DFT results

## Mn5Ga3 (Cmmm)
r²SCAN, harmonic results
r²SCAN-calculated S_vib at 298 K: 252.8 J/(mol K)
largest vibrational wavenumber at the Brillouin-zone centre (r2SCAN, LO shift omitted): 253 cm-1
r2SCAN imaginary soft-mode frequency (most negative value, 0 if none): 0 cm-1
lowest zone-center optical phonon frequency from r2SCAN (imaginary modes shown as negative): 95 cm-1
mean vibrational frequency from the r²SCAN functional: 172 cm-1
DFT-r2SCAN zero point energy: 31.9 meV per atom